DFT results

We ran HSE06 on the (V_In–W_In) defect complex in bixbyite In2O3 (space group Ia-3) and found that its metastable ε(+/2+) − E_v is 1.21 eV, its metastable E_c − ε(+/2+) is 1.39 eV, its metastable ε(0/+) − E_v is 1.04 eV and its metastable E_c − ε(0/+) is 1.57 eV.
We ran r²SCAN+rVV10 on C11H12ClN3S2 (space group P-1) and found that its energy above the convex hull is 197 meV atom⁻¹, its cohesion energy is 4.74 eV per atom and its ρ is 1.54 g/cc.
When the point defect Se_Zn in ZnBe2Se3 (space group Cc) is calculated with r²SCAN with HSE06 band edges, the zero-phonon transition energy for hole capture by the q = -1 defect is 2.05 eV, the lattice reorganization energy λ (h⁺ capture, initial q = -1) is 1.03 eV, the mean phonon energy of the q → q + 1 hole-capture transition with q = -1 is 20 meV, the lower limit on the Huang–Rhys factor for hole capture by a center of charge -1 is 50.3, the classical barrier for nonradiative hole capture in charge state -1 is 0.25 eV and the vertical emission energy for radiative hole capture by the -1 state is 1.02 eV.
When PtAs2 (space group Pa-3) is calculated with HSE06, the calculated E_g^dir is 1.49 eV.
When YIn3Se6 (space group P2_1/m) is calculated with r²SCAN+rVV10, the modulus of rigidity (G) is 25.4 GPa, the Young's modulus (Y) is 67.0 GPa, the transverse contraction ratio is 0.32, the ρ is 6.11 g/cc, the bulk modulus is 61.2 GPa and the universal anisotropy factor A_U is 0.37.
When V2FeRu (space group P4/mmm) is calculated with r²SCAN with spin–orbit coupling, the V orbital moment for magnetization along the c axis is -0.006 μ_B, the Ru orbital moment for magnetization along the c axis is 0.006 μ_B, the V orbital magnetic moment (spin quantization axis along a) is -0.009 μ_B and the Ru orbital magnetic moment (spin quantization axis along a) is 0.008 μ_B.
We ran r²SCAN on Sr2Pd6Ge (space group P-3m1) and found that its mean net atomic charge of Sr from Bader analysis is 1.35 e, its mean net atomic charge of Pd from Bader analysis is -0.50 e and its mean net atomic charge of Ge from Bader analysis is 0.32 e.
We ran HSE06 on TlAgCd2Cl8 (space group P2/m) and found that its calculated band gap is 1.65 eV.
We ran r²SCAN on Pd16Se7 (space group I-43m) and found that its 11 component of the elastic stiffness tensor in Voigt notation is 169 GPa, its 12 component of the elastic stiffness tensor in Voigt notation is 107 GPa and its 44 component of the elastic stiffness tensor in Voigt notation is 26.3 GPa.
We ran r²SCAN+rVV10 on Ba4Fe3Se10(010) surface (space group P2_1/c) (top layer Se, then a half-occupied layer of Fe, Se, Se, Ba, Ba and FeSe2) and found that its outward displacement of the outermost Se atoms relative to the slab centre is -0.12 angstrom.
We ran vdW-DF3-opt2 on YPd4Cu2In (space group R-3m) and found that its calculated band gap is 0.00 eV.
When Zr3Pt3ZnAl2 (space group Amm2) is calculated with r²SCAN, the N(E_F) including spin-orbit coupling is 0.53 per eV per atom and the atomisation energy per atom including spin-orbit effects is 5.61 eV per atom.
When KPF6 (space group R-3) is calculated with r²SCAN, the ρ is 2.95 g/cc, the E_hull (compound itself excluded from the hull) is -194 meV atom⁻¹ and the cohesion energy is 4.21 eV per atom. In experiments on KPF6 (phase not stated), the density is 2.55 g/cm³ (298 K).
We ran r²SCAN+rVV10 with HSE06 band edges on Pm-3m CsPbBr3(100) on Pm-3m BaSnO3(100) and found that its VBM of the film relative to the substrate is 2.96 eV and its CBM of the film relative to the substrate is 1.40 eV.
We ran LDA on Au2HgSnS3Te (space group Cm) (remark: doubtful: it includes the strain energy of another functional's geometry) and found that its formation energy from the elements is -0.10 eV per atom.
We ran OFR2 on Cs2AgSiBr5Cl (space group I4mm) and found that its average DOS within approximately ±0.2 eV of the Fermi level is 0.137 states/eV per atom.
We ran r²SCAN+U shifted to the HSE06 gap on K3Ta2MoO9 (space group C2/m) and found that its calculated absorption onset energy minus bandgap is 1.75 eV, its threshold energy for direct absorption of 10 per micrometer is 2.76 eV, its α_direct at λ = 589 nm is 0.063 per μm and its maximum theoretical PV efficiency for a 0.5-micrometer-thick absorber (direct absorption only) is 3.9 %.
We ran r²SCAN+DMFT at 600 K with a fixed double counting, paramagnetic on FeCoSi (space group P-3m1) (double counting: fixed, kelvin: 600) and found that its energy gap from paramagnetic DMFT is 0.0 eV, its largest PM-state long-lived site magnetic moment along one axis calculated with DMFT is 2.32 μ_B and its largest equal-time local moment along one axis in DMFT is 2.59 μ_B.
When ScMgIn (space group P-62m) is calculated with r²SCAN, the free-carrier plasma frequency is 1.79 eV, the Fermi velocity v_F (rms) is 4.14 ×10⁵ m/s, the interconnect figure of merit ρλ is 65.9 ×10⁻¹⁶ Ω m², the lowest Drude plasma frequency is 1.51 eV, the ħω_p (max) is 2.25 eV and the ρ_0λ along the best axis is 43.5 ×10⁻¹⁶ Ω m².
When K2CuP2O7 (space group P-42_1m) is calculated with r²SCAN+U, the largest sphere-integrated spin magnetisation is 0.73 μ_B, the splitting between spin-up and spin-down bands averaged over the top 1 eV of filled states is 0.004 eV, the average spin splitting in the lowest 1 eV of unoccupied states is 0.00 eV and the energy of the most stable non-altermagnetic spin configuration with respect to the most stable altermagnetic one is 0.0 meV per magnetic atom.
We ran r²SCAN+U+rVV10 on Na2MnInCl6 (space group R3) and found that its μ_0M_s is 0.19 T and its DOS spin polarization at E_F is -35 %.
We ran GGA-PBEsol on In2Ga2AlAs5 (space group I-4m2) ((001) plane strained biaxially by -1.6%) and found that its softest optical mode frequency at q = 0 (negative if unstable) is 44.47 cm⁻¹.
We ran HSE06 with r²SCAN's spin-orbit shift on the 2D heterostructure HfSSe/Mo0.5W0.5Se2 and found that its calculated bandgap of the bottom layer is 1.759 eV and its calculated bandgap of the top layer is 1.411 eV.
We ran PET-MAD-S 1.6 (machine-learned potential) on BiAlF6 (space group R-3) (remark: doubtful: it relaxed to a cell whose proportions differ from the given one's by over 8%) and found that its volume per atom is 13.7 Å³ per atom.